DFT results

TiZrS₄ in P1̄, No. 2
functional: B3PW91
theoretical band gap: 1.5 eV

P63mc GaN(11-20) on R-3m Ba3As2O8(0001)
functional: r2SCAN+rVV10
work of separation: 0.607 J/m²
shortest distance across: 2.07 Å
interface dipole: 2.85 eV

Sn₂InBi₃Se₈ in C2/m, No. 12, magnesium-on-indium substitution, in the growth that favours it most
functional: r2SCAN+rVV10 with HSE06 band edges
formation energy with Fermi level in mid gap: 0.50 eV

PbBa₄F₁₀ in I4/mmm, No. 139
functional: r²SCAN
hole mass (in the ab plane): 3.8 m_e

corundum-type vanadium sesquioxide
functional: HSE
remark: the magnetic order is undecided
largest atomic moment: 1.48 μB
magnetisation: 0.00 T
lead of parallel spins over the best other order: -26 meV per magnetic atom
measured: ordered moment 1.2 μB (for V)

Zn₂HgCdSe₄ in P4̄2m, No. 111, on the lattice of CdHgZn2S4
functional: SOGGA
lowest optical phonon at the zone centre (negative if imaginary): -32.29 cm⁻¹

In₂Ag₂PdNiZr₂ in P4̄m2, No. 115
functional: r²SCAN
permittivity at 633 nm (ε1): 3.6
permittivity at 633 nm (ε2): 13

NaHg2 in P6/mmm
functional: r²SCAN
reflectance (450 nm): 52 %
reflectance (550 nm): 64 %
reflectance (633 nm): 69 %
reflectance (650 nm): 70 %

Ga₄SiO₈ in C2/m, No. 12, at 300 K
functional: r²SCAN
median free path (heat carriers): 38 nm
median speed (heat carriers): 3.7 km/s
median lifetime (heat carriers): 9.5 ps

R3c ZnSnO3(11-20) on P42/mnm ZnF2(100)
functional: r2SCAN+rVV10
work of separation: 2.26 J/m²
shortest distance across: 1.90 Å
interface dipole: -0.62 eV

Sr₅As₃O₁₂F apatite
functional: r²SCAN
bulk modulus: 76 GPa

Cr₄NbSc in F4̄3m, No. 216
functional: r²SCAN
states at the Fermi level: 0.40 per eV per atom